DFT results

- Sn(100) [I4₁/amd] deposited on LiGa(110) [Fd3̄m], coincidence cell 3: r2SCAN+rVV10 work of separation 1.15 J m-2, shortest distance across the interface 2.77 Å, work function difference (film minus the substrate) -0.125 eV